Ca2Fe2OS2F2 [I4/mmm] | HSE06 | cell volume (Z = 2) 273.3 Å³
B2 PdCa | PET-OMAD-S (machine-learned potential) | cell volume (Z = 1) 41.68 Å³
ScBi3O6 [#45] | r2SCAN | cell volume (80 atoms) 1310 Å³
Al3In2Sc3N8 [#8] | PBE | cell volume (32 atoms) 347.9 Å³
NbNF [Pmn21] | r2SCAN | cell volume (6 atoms) 76.57 Å³
PtPdCs4Te4 [#12] | TM | cell volume 747.6 Å³ | number of atoms in the cell 20
PdFeKF6 [#149] | r²SCAN+U | cell volume 147.3 Å³ | number of formula units Z 1
Co2YLuC2 [#132] | r2SCAN | cell volume (Z = 2) 177.1 Å³
In2AlP2As [I-4m2] | GFN1-xTB (tight binding) | cell volume (Z = 2) 297.2 Å³
Ti7WC16O48 [#2] | r2SCAN | cell volume (72 atoms) 838.8 Å³
Tl3BSe3 [P21/m] | PBE | cell volume 433.4 Å³ | number of atoms in the cell 14
Ga4V2Hf [#139] | SG4 | cell volume (Z = 2) 208.7 Å³
AlKCs2As2 [#71] | r²SCAN+rVV10 | cell volume (Z = 4) 949.2 Å³
Ti2Zr3Ge3 [#193] | PBEsol | cell volume 282.1 Å³ | number of atoms in the cell 16
C15 Co2Nb | PBE | cell volume (Z = 8) 305.0 Å³
VMo3Se8 [#25] | r²SCAN+rVV10 | cell volume (12 atoms) 245.3 Å³